First-principles data

ScPtGe (space group P-62m) was studied in r²SCAN, where its occupation n_3d per Sc atom equals 1.8, its scandium 3d band centre (filled states only, Fermi level at zero) equals -2.75 eV, its occupation n_5d per Pt atom equals 8.9, its platinum 5d band centre (filled states only, Fermi level at zero) equals -4.23 eV, its occupation n_4s per Ge atom equals 1.5 and its germanium 4s band centre (filled states only, Fermi level at zero) equals -9.31 eV.

Y3NiAl3Ge2 (space group P-62m) was studied in r²SCAN, where its median phonon energy weighted by contribution to the resistivity at 77 K equals 17 meV.

Within r2SCAN+rVV10, TlCrTe2 (space group P-3m1) is found to have a rigidity modulus of 22.4 GPa, a Young's modulus of 57.5 GPa, a transverse contraction ratio of 0.28, a ρ of 7.47 g cm⁻³, a modulus of hydrostatic compression of 44.1 GPa and a universal anisotropy of 0.30.

Within vdW-DF-cx, CdZnS2 (space group P-4m2) (-0.8% biaxial strain in the (110) plane) is found to have a calculated direct band gap of 1.564 eV.

Within r²SCAN, Zr3Al2O (111) (space group P4132) (terminated by Zr3O3 over 3 Zr and, on the other side, terminated by 3 Zr over 3 Al) is found to have a γ_avg of 1.86 J/m^2 and an average isotropic surface stress (positive = tensile) of 1.7 N/m.

Within r²SCAN, La2Pd6Au (space group P-3m1) is found to have an asymmetry parameter η of the La EFG tensor of 0.00, an electric field gradient (EFG) Vzz at palladium nuclei of 10.4 ×10²¹ V/m² and an asymmetry parameter η of the Pd EFG tensor of 1.

CaCu3Ni4O12 (space group Im-3) was studied in r2SCAN+U, where its saturation magnetization equals 0.19 T and its spin polarisation P(EF) equals 100 %.

NaSrBiO4 (210) (space group P4122) was studied in r²SCAN, where its surface energy γ equals 0.79 J/m^2.

Na3V3O8 (space group C2/m) was studied in r2SCAN+U, where its occupation n_3d per V atom equals 3.0, its barycentre of the filled part of the V 3d band referenced to the valence band edge Ev equals -4.02 eV, its occupation n_2p per O atom equals 4.9 and its barycentre of the filled part of the O 2p band referenced to the valence band edge Ev equals -3.71 eV.

ScSi2O6 (space group C2/c) was studied in r²SCAN, where its E_form equals -3.07 eV per atom.

Within GGA-PBEsol, AgAsF4 (space group Pmn21) is found to have a ρ of 5.591 g cm⁻³, a mean distance to the closest neighbouring atom of 2.072 Å, a length of lattice vector a of 3.401 Å, a b of 6.078 Å, a unit cell dimension c of 7.438 Å and an average distance from the As site to its 6 nearest neighbors of 2.091 Å.

Within B1WC, Sr2TeI2 (space group P-3m1) (ε_biax = +2% in the (0001) plane) is found to have a calculated bandgap energy of 3.66 eV.